DFT results

We ran DFT-r2SCAN on VNi2Cu in P4/mmm and found that its energy above the convex hull is 90 meV per atom, its atomisation energy per atom is 4.55 eV/atom, its electronic DOS g(EF) is 0.93 per eV per atom, its band value of the electronic specific heat coefficient is 8.72 mJ/(mol K²) and its ρ is 8.55 g cm⁻³.
We ran DFT-r2SCAN on Ti4AlSiN2 in P-6m2 and found that its energy above the convex hull is 52 meV per atom, its atomisation energy per atom is 5.87 eV/atom, its electronic DOS g(EF) is 0.46 per eV per atom, its band value of the electronic specific heat coefficient is 8.64 mJ/(mol K²) and its ρ is 4.50 g cm⁻³.
We ran DFT-r2SCAN on Zr4AuSnC2 in P-6m2 and found that its energy above the convex hull is 44 meV per atom, its atomisation energy per atom is 6.41 eV/atom, its electronic DOS g(EF) is 0.56 per eV per atom, its band value of the electronic specific heat coefficient is 10.64 mJ/(mol K²), its ρ is 8.33 g cm⁻³ and its formation enthalpy with spin-orbit coupling is -0.830 eV/atom.
We ran DFT-r2SCAN on YNiGa3 in Pnma and found that its energy above the convex hull is 15 meV per atom, its atomisation energy per atom is 4.08 eV/atom, its electronic DOS g(EF) is 0.34 per eV per atom, its band value of the electronic specific heat coefficient is 4.00 mJ/(mol K²) and its ρ is 6.95 g cm⁻³.
When CaPd6Sn6 in Immm is calculated with DFT-r2SCAN, the energy above the convex hull is 41 meV per atom, the atomisation energy per atom is 4.10 eV/atom, the electronic DOS g(EF) is 0.43 per eV per atom, the band value of the electronic specific heat coefficient is 13.3 mJ/(mol K²), the ρ is 9.15 g cm⁻³ and the formation enthalpy with spin-orbit coupling is -0.535 eV/atom.
When La3PSe2 in Immm is calculated with r2SCAN+rVV10, the energy above the convex hull is 2 meV per atom, the atomisation energy per atom is 5.79 eV/atom, the electronic DOS g(EF) is 0.43 per eV per atom, the band value of the electronic specific heat coefficient is 6.06 mJ/(mol K²) and the ρ is 6.00 g cm⁻³.
We ran DFT-r2SCAN on Mg5Au2Zn in Pbam and found that its energy above the convex hull is 60 meV per atom, its atomisation energy per atom is 2.48 eV/atom, its electronic DOS g(EF) is 0.29 per eV per atom, its band value of the electronic specific heat coefficient is 5.44 mJ/(mol K²), its ρ is 6.61 g cm⁻³ and its formation enthalpy with spin-orbit coupling is -0.375 eV/atom.
We ran DFT-r2SCAN on CuCr5S8 in F-43m and found that its energy above the convex hull is 15 meV per atom, its atomisation energy per atom is 4.16 eV/atom, its electronic DOS g(EF) is 0.35 per eV per atom, its band value of the electronic specific heat coefficient is 11.5 mJ/(mol K²) and its ρ is 3.91 g cm⁻³.
When V3W5 in Im-3m is calculated with DFT-r2SCAN, the energy above the convex hull is 9 meV per atom, the atomisation energy per atom is 6.82 eV/atom, the electronic DOS g(EF) is 0.50 per eV per atom, the band value of the electronic specific heat coefficient is 9.44 mJ/(mol K²), the ρ is 15.01 g cm⁻³ and the formation enthalpy with spin-orbit coupling is -0.070 eV/atom.
When TiCuZnGa in Pmmm is calculated with DFT-r2SCAN, the energy above the convex hull is 56 meV per atom, the atomisation energy per atom is 3.50 eV/atom, the electronic DOS g(EF) is 0.57 per eV per atom, the band value of the electronic specific heat coefficient is 5.36 mJ/(mol K²) and the ρ is 7.23 g cm⁻³.
When La3Ag4In4 in Immm is calculated with DFT-r2SCAN, the energy above the convex hull is 74 meV per atom, the atomisation energy per atom is 3.41 eV/atom, the electronic DOS g(EF) is 0.67 per eV per atom, the band value of the electronic specific heat coefficient is 17.3 mJ/(mol K²) and the ρ is 7.80 g cm⁻³.
We ran DFT-r2SCAN on Li3NpTi2Se6 in C2/m and found that its energy above the convex hull is 39 meV per atom, its atomisation energy per atom is 4.30 eV/atom, its electronic DOS g(EF) is 0.19 per eV per atom, its band value of the electronic specific heat coefficient is 5.5 mJ/(mol K²), its ρ is 5.46 g cm⁻³ and its formation enthalpy with spin-orbit coupling is -1.477 eV/atom.
When Au4Zn3Al in I4/mmm is calculated with DFT-r2SCAN, the energy above the convex hull is 30 meV per atom, the atomisation energy per atom is 2.96 eV/atom, the electronic DOS g(EF) is 0.21 per eV per atom, the band value of the electronic specific heat coefficient is 4.00 mJ/(mol K²), the ρ is 13.37 g cm⁻³ and the formation enthalpy with spin-orbit coupling is -0.260 eV/atom.
We ran DFT-r2SCAN on V2RuPt in C2/m and found that its energy above the convex hull is 39 meV per atom, its atomisation energy per atom is 5.79 eV/atom, its electronic DOS g(EF) is 0.39 per eV per atom, its band value of the electronic specific heat coefficient is 3.64 mJ/(mol K²), its ρ is 12.05 g cm⁻³ and its formation enthalpy with spin-orbit coupling is -0.464 eV/atom.
We ran DFT-r2SCAN on MgAg3Ga7 in P3m1 and found that its energy above the convex hull is 87 meV per atom, its atomisation energy per atom is 2.71 eV/atom, its electronic DOS g(EF) is 0.34 per eV per atom, its band value of the electronic specific heat coefficient is 8.8 mJ/(mol K²) and its ρ is 6.97 g cm⁻³.
When Na2TlCeSe4 in P2/m is calculated with r2SCAN+rVV10, the energy above the convex hull is 46 meV per atom, the atomisation energy per atom is 3.77 eV/atom, the electronic DOS g(EF) is 0.72 per eV per atom, the band value of the electronic specific heat coefficient is 13.52 mJ/(mol K²), the ρ is 5.61 g cm⁻³ and the formation enthalpy with spin-orbit coupling is -1.286 eV/atom.
When Au2SnBi in R-3m is calculated with DFT-r2SCAN, the energy above the convex hull is 37 meV per atom, the atomisation energy per atom is 3.13 eV/atom, the electronic DOS g(EF) is 0.43 per eV per atom, the band value of the electronic specific heat coefficient is 4.04 mJ/(mol K²), the ρ is 12.39 g cm⁻³ and the formation enthalpy with spin-orbit coupling is -0.016 eV/atom.
When FrInBi2 in C2/c is calculated with r2SCAN+rVV10, the energy above the convex hull is 3 meV per atom, the electronic DOS g(EF) is 0.04 per eV per atom, the band value of the electronic specific heat coefficient is 0.40 mJ/(mol K²), the ρ is 7.79 g cm⁻³ and the formation enthalpy with spin-orbit coupling is -0.334 eV/atom.
We ran DFT-r2SCAN on Ag4Au5 in I4/mmm and found that its energy above the convex hull is 56 meV per atom, its atomisation energy per atom is 3.20 eV/atom, its electronic DOS g(EF) is 0.28 per eV per atom, its band value of the electronic specific heat coefficient is 6.03 mJ/(mol K²), its ρ is 14.92 g cm⁻³ and its formation enthalpy with spin-orbit coupling is -0.016 eV/atom.
When SrAs2 in Pnma is calculated with r2SCAN+rVV10, the energy above the convex hull is 26 meV per atom, the atomisation energy per atom is 3.60 eV/atom, the electronic DOS g(EF) is 0.11 per eV per atom, the band value of the electronic specific heat coefficient is 0.78 mJ/(mol K²) and the ρ is 5.14 g cm⁻³.
We ran DFT-r2SCAN on Rh2CuZn3 in Cmmm and found that its energy above the convex hull is 0.0 meV per atom, its atomisation energy per atom is 3.60 eV/atom, its electronic DOS g(EF) is 0.17 per eV per atom, its band value of the electronic specific heat coefficient is 2.34 mJ/(mol K²) and its ρ is 9.86 g cm⁻³.
We ran DFT-r2SCAN on La2Pd2In3 in C2/m and found that its energy above the convex hull is 54 meV per atom, its atomisation energy per atom is 4.09 eV/atom, its electronic DOS g(EF) is 0.63 per eV per atom, its band value of the electronic specific heat coefficient is 10.50 mJ/(mol K²) and its ρ is 8.22 g cm⁻³.
We ran DFT-r2SCAN on Mg3Rh2Ga2 in R-3m and found that its energy above the convex hull is 0.0 meV per atom, its atomisation energy per atom is 3.65 eV/atom, its electronic DOS g(EF) is 0.43 per eV per atom, its band value of the electronic specific heat coefficient is 7.07 mJ/(mol K²) and its ρ is 6.08 g cm⁻³.
When Fe2NiP in I-4 is calculated with DFT-r2SCAN, the energy above the convex hull is 19 meV per atom, the atomisation energy per atom is 4.66 eV/atom, the electronic DOS g(EF) is 0.57 per eV per atom, the band value of the electronic specific heat coefficient is 5.36 mJ/(mol K²) and the ρ is 7.52 g cm⁻³.
When La2Pd3AgSn4 in P-4m2 is calculated with DFT-r2SCAN, the energy above the convex hull is 6 meV per atom, the atomisation energy per atom is 4.38 eV/atom, the electronic DOS g(EF) is 0.44 per eV per atom, the band value of the electronic specific heat coefficient is 10.4 mJ/(mol K²), the ρ is 8.48 g cm⁻³ and the formation enthalpy with spin-orbit coupling is -0.771 eV/atom.
We ran DFT-r2SCAN on Sc8MgAg2 in C2/m and found that its energy above the convex hull is 65 meV per atom, its atomisation energy per atom is 3.66 eV/atom, its electronic DOS g(EF) is 1.10 per eV per atom, its band value of the electronic specific heat coefficient is 28.5 mJ/(mol K²) and its ρ is 3.95 g cm⁻³.
When SrNi6Cu6 in Immm is calculated with DFT-r2SCAN, the energy above the convex hull is 71 meV per atom, the atomisation energy per atom is 4.04 eV/atom, the electronic DOS g(EF) is 0.62 per eV per atom, the band value of the electronic specific heat coefficient is 19.1 mJ/(mol K²) and the ρ is 8.30 g cm⁻³.
We ran r2SCAN+U on Ba6Y3Cu6Co3O22 in P2/m and found that its energy above the convex hull is 27 meV per atom, its electronic DOS g(EF) is 0.10 per eV per atom, its band value of the electronic specific heat coefficient is 9.2 mJ/(mol K²) and its ρ is 6.36 g cm⁻³.
We ran DFT-r2SCAN on FePt2 in I4/mmm and found that its energy above the convex hull is 4 meV per atom, its atomisation energy per atom is 5.65 eV/atom, its electronic DOS g(EF) is 0.57 per eV per atom, its band value of the electronic specific heat coefficient is 4.02 mJ/(mol K²), its ρ is 17.18 g cm⁻³ and its formation enthalpy with spin-orbit coupling is -0.286 eV/atom.
We ran DFT-r2SCAN on V2W2Cr in C2/m and found that its energy above the convex hull is 63 meV per atom, its atomisation energy per atom is 5.76 eV/atom, its electronic DOS g(EF) is 0.56 per eV per atom, its band value of the electronic specific heat coefficient is 6.55 mJ/(mol K²), its ρ is 12.45 g cm⁻³ and its formation enthalpy with spin-orbit coupling is 0.007 eV/atom.
We ran DFT-r2SCAN on PdAsTe in P213 and found that its energy above the convex hull is 33 meV per atom, its atomisation energy per atom is 3.39 eV/atom, its electronic DOS g(EF) is 0.50 per eV per atom, its band value of the electronic specific heat coefficient is 3.54 mJ/(mol K²), its ρ is 7.94 g cm⁻³ and its formation enthalpy with spin-orbit coupling is -0.301 eV/atom.
When Mn17S18 in R-3m is calculated with DFT-r2SCAN, the energy above the convex hull is 41 meV per atom, the atomisation energy per atom is 4.14 eV/atom, the electronic DOS g(EF) is 0.41 per eV per atom, the band value of the electronic specific heat coefficient is 34.3 mJ/(mol K²) and the ρ is 4.18 g cm⁻³.